Calculated properties

Compound  Symmetry  Case  experimental value  Functional  Remark  Result
Mg2 Pt2 Zn3  #12  -  -  r²SCAN  -  density of states at the Fermi energy 0.34 per eV per atom
H3 I1 O1  #160  -  -  HSE06+D3  -  lattice constant a 5.329 Å; theoretical density 2.807 g/cm3; average nearest-neighbour interatomic distance 1.269 Å; average distance from I to its 3 nearest neighbors 2.307 Å
Sn1 Te1 Zr1  #129  -  -  r²SCAN  -  mean atomic volume 24.6 Å³ per atom
Ag9 Cu1  #123  -  -  EAM (force field)  -  lowest q = 0 optical phonon frequency ν<sub>opt</sub> (minus sign if imaginary) 34.76 1/cm
GaN with an a-Sc<sub>0.6</sub>Si<sub>0.4</sub>O<sub>1.7</sub> overlayer  -  -  -  r²SCAN  a learned potential made the glass  mass density of the insulator 2.991 g/cm3; ion-clamped dielectric constant of the insulator 3.143
B1 Cu1 S1 Se1  #24  -  -  PBE0  -  calculated minimum direct energy gap 3.281 eV
Se in place of Si at the interface of Er3Si5(0001) on Si(111)  -  0.65×10¹⁴ per cm²  -  r²SCAN  an idealized interface; this method failed its lab check  segregation energy relative to bulk silicon -1.68 eV; segregation energy E<sub>seg</sub> from the Er<sub>3</sub>Si<sub>5</sub> interior 1.39 eV; Δφ<sub>Bn</sub>, doped minus clean interface -0.01 eV
Eu1 P1 Sn1  #129  -  -  r²SCAN+rVV10  -  real permittivity ε′ at 633 nm 3.4; imaginary relative permittivity (2nk) at 633 nm 7.8
hexagonal BeO(11-20)/scheelite-type CaZnF<sub>4</sub>(101) heterostructure  -  -  -  r²SCAN+rVV10 with HSE06 band edges  -  band offset VBM(BeO) − VBM(CaZnF<sub>4</sub>) 2.39 eV; band offset CBM(BeO) − CBM(CaZnF<sub>4</sub>) 4.16 eV
Nb1 Ni3 Pd2  #65  -  -  r²SCAN  -  interband ε<sub>2</sub> at 3 eV 22; interband ε<sub>2</sub> at 5 eV 6.9
Ag2 Mg1 S4 Sn1  #111  -  -  r²SCAN  -  bulk modulus B<sub>0</sub> 57 GPa
alpha-niobium dioxide  -  -  -  TASK  -  calculated TASK lowest direct band gap minus fundamental band gap 0.05 eV
manganese(II) tetrafluoroborate  #62  -  -  HSE  -  largest absolute integrated magnetization in any Mn atomic sphere 4.34 Bohr magnetons
Br6 Ce1 V1  #12  -  -  r²SCAN+U+rVV10  -  hole eff. mass (in-plane) 2.0 mₑ; hole density-of-states effective mass 1.6 mₑ; valence-band effective DOS at 300 K 4.9e+19 per cm³; energy separation to the next valence band of the same spin 0.05 eV; depth of the opposite-spin valence-band top below the VBM 0.99 eV
Au1 Ba1 Sn1  #194  (11-20) facet, 7.0 Å slab  -  rev-vdW-DF2  doubtful: it includes the strain energy of another functional's geometry  specific surface energy 0.74 J/m²
lanthanum scandate  #11  -  LaScO3 (perovskite, Pnma): density = 5.786 g/cm³ (from unit-cell volume)  GGA-PBEsol  -  lattice constant a 6.110 Å; unit cell dimension b 3.986 Å; unit-cell parameter c 6.661 Å; theoretical density 4.942 g/cm3; average nearest-neighbour interatomic distance 2.086 Å; lattice parameter β (conventional cell) 106.1 °
Ag3 Al1 Ga2 Se6  #82  (110) facet, terminated by 3 Se, with Ag<sub>3</sub>Ga<sub>3</sub> beneath, from the bulk band edges  -  HSE  -  surface IP 6.14 eV
Sr1 Te2  #62  -  -  GW (G0W0 from r²SCAN)  -  calculated width of the largest electronic gap close to E<sub>F</sub> 1.153 eV; calculated energy of the lowest unoccupied state relative to the highest occupied state 1.153 eV
Ag1 F8 Li2 Zn1  #65  -  -  r²SCAN  -  formation energy -2.10 eV atom⁻¹
Nd1 O1 P1 Zn1  #166  temperature: 600 K  -  r²SCAN  -  lattice thermal conductivity 4.5 W/m·K; k<sub>L</sub> (no isotope scattering) 4.5 W/m·K; lattice thermal conductivity including grain-boundary scattering (100 nm grains) 3.0 W/m·K; thermal diffusivity due to phonons 2.0 mm²/s; isochoric heat capacity per unit volume 2.26 MJ/(m³ K); heat-capacity-weighted relative anharmonic linewidth (% of phonon frequency) 4.1
MoSi2-type HfPd<sub>2</sub>  -  -  -  r²SCAN  -  mean atomic volume 16.8 Å³ per atom
Cs2HfI6  Fm-3m  holes  -  HSE06 + spin-orbit coupling  -  absolute Seebeck coefficient S(T = 600 K) at doping level N = 1e+18 cm⁻³ 716 μV/K; absolute Seebeck coefficient S(T = 600 K) at doping level N = 1e+19 cm⁻³ 518 μV/K; absolute Seebeck coefficient S(T = 600 K) at doping level N = 1e+20 cm⁻³ 323 μV/K; absolute Seebeck coefficient S(T = 600 K) at doping level N = 1e+21 cm⁻³ 150 μV/K
C1 Ga2 Ru2 Sr2  #12  -  -  r²SCAN  -  bulk resistivity times mean free path along the axis where the product is largest 35.2 ×10⁻¹⁶ Ω m²
La4 O1 Zn2  #139  (001) facet, 14.6 Å slab  -  r²SCAN  -  work function φ 2.11 eV
amorphous Sn71Zn22Ga7 oxide  -  -  -  r²SCAN+rVV10  a learned potential made the glass; this method failed its lab check; its conductivities tend to be low  AF thermal conductivity at 300 K 0.791 W/m·K; D<sub>th</sub> at 300 K 0.318 mm²/s
C<sub>24</sub>H<sub>24</sub>FeN<sub>6</sub>O<sub>2</sub>Se<sub>2</sub>  #2  -  -  r²SCAN+rVV10  -  average electron effective mass 4.30 mₑ
Fe1 Mo1 P1  #62  -  -  BEEF-vdW  -  theoretical density 8.32 g/cm3; signed distance to the hull of all other phases (positive above) -115 meV atom⁻¹; Fermi-level density of states 0.85 per eV per atom
Bi1 Pt1 Sb1  #198  neutral Pt<sub>Bi</sub>, supercell of 24 atoms  -  GGA-PBEsol  -  DOS within ~0.4 eV of E<sub>F</sub> 0.352 states/eV per atom
Br6 Ca1 K1 V1  #15  -  -  r²SCAN + spin-orbit coupling  -  spin contribution to the magnetization 0.08 T
Co1 O6 Pt1 Ta1  #102  -  -  r²SCAN+U shifted to the HSE06 gap  -  direct absorption onset at α = 1 μm⁻¹ 3.08 eV; calculated absorption onset relative to the band gap 0.42 eV; direct absorption onset at α = 10 μm⁻¹ 3.74 eV; α<sub>dir</sub>(589 nm) 0.00 per μm; maximum theoretical PV efficiency for a 0.5-micrometer-thick absorber (direct absorption only) 3.5 %
Co2 Sc5  #15  (001) facet, 6.3 Å slab  -  PET-OMat-S (machine-learned potential)  -  specific surface energy 1.26 J/m²
RbTlF2  Pmmn  2 + 2 superlattice  -  LDA  doubtful  harmonic mean of the directional hole effective masses 1.666 mₑ